Computed values

Within r2SCAN, Ti2TaIr [P42/mmc] is found to have a permittivity at 633 nm (ε1) of -2.5 and a permittivity at 633 nm (ε2) of 36.
Within r²SCAN+rVV10, Sr2Sb [I4/mmm] is found to have a permittivity at 633 nm (ε1) of 8.5 and a permittivity at 633 nm (ε2) of 3.2.
Pt$_{7}$Ba$_{3}$B$_{2}$ [R$\bar{3}$m] was studied in r2SCAN, where its permittivity at 633 nm (ε1) equals -0.83 and its permittivity at 633 nm (ε2) equals 16.
SnRh$_{6}$Ba$_{2}$As [R$\bar{3}$] was studied in r2SCAN, where its permittivity at 633 nm (ε1) equals -1.2 and its permittivity at 633 nm (ε2) equals 22.
Within r2SCAN, In$_{7}$AuBa$_{2}$ [P$\bar{4}$m2] is found to have a permittivity at 633 nm (ε1) of -4.4 and a permittivity at 633 nm (ε2) of 22.
Within r2SCAN, BaSn5 [Immm] is found to have a permittivity at 633 nm (ε1) of -16 and a permittivity at 633 nm (ε2) of 21.
Zn$_{2}$CuY$_{2}$ [C2/m] was studied in r2SCAN, where its permittivity at 633 nm (ε1) equals -9.2 and its permittivity at 633 nm (ε2) equals 14.
Within r2SCAN, Ba2Zn2Al [C2/m] is found to have a permittivity at 633 nm (ε1) of -3.0 and a permittivity at 633 nm (ε2) of 13.
Within r2SCAN, GaPt$_{2}$SrGe [P4/nmm] is found to have a permittivity at 633 nm (ε1) of -9.3 and a permittivity at 633 nm (ε2) of 10.
Within r2SCAN, Ga$_{2}$V$_{2}$Zr [I4/mmm] is found to have a permittivity at 633 nm (ε1) of 6.7 and a permittivity at 633 nm (ε2) of 25.
Within r²SCAN+rVV10, Pd$_{3}$Te$_{4}$ [R$\bar{3}$m] is found to have a permittivity at 633 nm (ε1) of -18 and a permittivity at 633 nm (ε2) of 17.
Within r2SCAN, B6C [R-3m] is found to have a permittivity at 633 nm (ε1) of 9.9 and a permittivity at 633 nm (ε2) of 5.4.
Within r2SCAN, GaIn$_{4}$RhSc [P4/mmm] is found to have a permittivity at 633 nm (ε1) of -5.1 and a permittivity at 633 nm (ε2) of 25.
Al$_{2}$Y$_{2}$Ge$_{2}$C [I4/mmm] was studied in r2SCAN, where its permittivity at 633 nm (ε1) equals 6.3 and its permittivity at 633 nm (ε2) equals 26.
Al$_{4}$Cu$_{2}$La$_{3}$ [C2/m] was studied in r2SCAN, where its permittivity at 633 nm (ε1) equals -4.0 and its permittivity at 633 nm (ε2) equals 20.
Within r2SCAN, AlInTi$_{6}$ [P$\bar{6}$m2] is found to have a permittivity at 633 nm (ε1) of 2.4 and a permittivity at 633 nm (ε2) of 25.
ZrZnTe$_{2}$ [Amm2] was studied in r2SCAN, where its permittivity at 633 nm (ε1) equals 8.5 and its permittivity at 633 nm (ε2) equals 12.
telluronevskite (Bi3TeSe2) [P-3m1] was studied in r²SCAN+rVV10, where its permittivity at 633 nm (ε1) equals 23 and its permittivity at 633 nm (ε2) equals 29.
TiAuS$_{2}$ [R$\bar{3}$m] was studied in r2SCAN, where its permittivity at 633 nm (ε1) equals 4.6 and its permittivity at 633 nm (ε2) equals 7.9.
Within r2SCAN, SnAu$_{4}$Ba [Cmcm] is found to have a permittivity at 633 nm (ε1) of -8.3 and a permittivity at 633 nm (ε2) of 17.
Sr3CaPd8 [R3m] was studied in r2SCAN, where its permittivity at 633 nm (ε1) equals -3.7 and its permittivity at 633 nm (ε2) equals 22.
Within r2SCAN, SnTiZrC [P6$_{3}$mc] is found to have a permittivity at 633 nm (ε1) of 5.3 and a permittivity at 633 nm (ε2) of 18.
Mg2IrB6 [Pbam] was studied in r2SCAN, where its permittivity at 633 nm (ε1) equals 16 and its permittivity at 633 nm (ε2) equals 8.6.
Pd12AgAl3 [P4/mmm] was studied in r2SCAN, where its permittivity at 633 nm (ε1) equals -9.1 and its permittivity at 633 nm (ε2) equals 22.